Simulation summary

NiPb2N2 [I4/mmm]
functional: rev-vdW-DF2
unit cell volume: 174.3 Å³
number of atoms in the cell: 10

Ag2CaS2 [I41/amd]
functional: PBEsol
unit cell volume: 414.7 Å³
number of atoms in the cell: 20

Nb2TaTi2N5 [C2/m]
functional: SevenNet-l3i5 (machine-learned potential)
unit cell volume: 208.1 Å³
number of formula units Z: 2
volume per atom: 10.41 Å³

InAl4P4Sb [R3m]
functional: r2SCAN
unit cell volume (hexagonal axes): 694.7 Å³
number of atoms in the cell: 30

cubic perovskite MgKH3
functional: PBE
unit cell volume (Z = 1): 64.78 Å³
volume per atom: 12.96 Å³

GaNi6La12 [Im-3]
functional: r2SCAN
unit cell volume: 1048 Å³
number of formula units Z: 2
volume per atom: 27.57 Å³

AgSb3Te4 [I4/mmm]
functional: r²SCAN+D3(BJ)-ATM
unit cell volume: 469.1 Å³
number of formula units Z: 2
volume per atom: 29.32 Å³

BeO [P42/mnm]
functional: r2SCAN
unit cell volume (Z = 4): 57.13 Å³

Pu2PoO6 [P-3m1]
functional: r2SCAN
unit cell volume (Z = 1): 119.2 Å³

PtAs2 [R-3m]
functional: r²SCAN+rVV10
unit cell volume (hexagonal axes, Z = 3): 183.2 Å³

SnCdAsP [C2]
functional: PET-OMat-S (machine-learned potential)
unit cell volume (16 atoms): 444.8 Å³

ZnBeTe2 [Pmc21]
functional: r2SCAN
unit cell volume (Z = 2): 204.1 Å³

GaFeMgO4 [Imma]
functional: r²SCAN+U
unit cell volume (28 atoms): 297.1 Å³

chalcopyrite CdSiP2
functional: HSE06
unit cell volume (Z = 4): 339.8 Å³

MoTaThO6 [P21/c]
functional: r²SCAN+U+rVV10
unit cell volume: 468.0 Å³
number of formula units Z: 4

rock-salt BiSc [Fm-3m]
functional: MACE-MPA-0 (machine-learned potential)
unit cell volume (Z = 4): 218.4 Å³

NbVMo2B4 [Amm2]
functional: r2SCAN
unit cell volume (Z = 2): 164.5 Å³
volume per atom: 10.28 Å³

ordered Cd0.4Zn0.6Se0.6Te0.4 [R3m]
functional: r2SCAN
unit cell volume (hexagonal axes, 30 atoms): 823.4 Å³
volume per atom: 27.45 Å³

Sn4SSe3 [Pmm2]
functional: optB88-vdW
unit cell volume: 219.2 Å³
number of formula units Z: 1
volume per atom: 27.40 Å³

YTi2InC [P4/mmm]
functional: PBEsol
unit cell volume: 86.97 Å³
number of formula units Z: 1
volume per atom: 17.39 Å³

IrHfGe [Pnma]
functional: r2SCAN
unit cell volume: 196.8 Å³
number of formula units Z: 4
volume per atom: 16.40 Å³

BiSbB2O6 [P1]
functional: r2SCAN
unit cell volume: 131.9 Å³
number of formula units Z: 1
volume per atom: 13.19 Å³

Ga2IrRu [P4/mmm]
functional: PET-OMAD-S (machine-learned potential)
unit cell volume: 53.98 Å³
number of formula units Z: 1

pseudo-hollandite Cr5TlSe8
functional: HSE06
unit cell volume (28 atoms): 611.8 Å³